- Ni2Pd3 in C2/c: r²SCAN + spin-orbit coupling net spin magnetization 0.47 T
- WNi₄/GaSb (100) interface: r²SCAN with HSE06 band edges (remark: this method failed its lab check) n-type Schottky barrier height 0.46 eV, p-type Schottky barrier height 0.07 eV
- Cs2Se3S2 in C2/m: r²SCAN+rVV10 L* (CIELAB colour) 56, colour parameter a* -1, b* value -1, C*_ab 1
- Rb₂U₃O₈(TeO₃)₂ in P1̄: r²SCAN Te 5s electron count per atom (filled states) 1.3, centre of gravity of the occupied Te 5s states with respect to the top of the valence band -8.13 eV, Te 5p electron count per atom (filled states) 1.9, centre of gravity of the occupied Te 5p states with respect to the top of the valence band -4.16 eV, O 2p electron count per atom (filled states) 4.6, centre of gravity of the occupied O 2p states with respect to the top of the valence band -2.38 eV
- Hg2Zn6S5Se3 in R3m, neutral Se-on-S antisite (site 1 of 5), 48-atom cell, from the pure elements: PET-OMAD-S+D3(BJ) (machine-learned potential) E_f 0.25 eV
- D03 FeCo₃: r²SCAN magnetic moment 2.14 μB per atom
- PtPd₂ in Cmcm, uniaxial strain ε = -3% along [001]: PBEsol lowest ω_opt(Γ) (< 0 if imaginary) 99.55 1/cm
- Rb₂Pd₃Se₄ in Fddd: r²SCAN and r²SCAN+rVV10 maximum polar-mode LO frequency ω_LO 253 1/cm
- amorphous Sn57In43 oxide: r²SCAN with HSE06's shift (remark: a learned potential made the glass) n (λ = 633 nm) 2.088
- Zr₃Fe₂Au in P4/mmm: r²SCAN (remark: doubtful: it includes the strain energy of another functional's geometry) formation enthalpy -0.16 eV per atom
- TiNiZnAl in F4̄3m: r²SCAN distance between the nearest nickel and aluminum atoms 2.59 Å, distance between the nearest titanium and nickel atoms 2.59 Å, distance between the nearest titanium and zinc atoms 2.59 Å
- Ba16Nb5N19 in P-1: r²SCAN formation enthalpy -1.12 eV per atom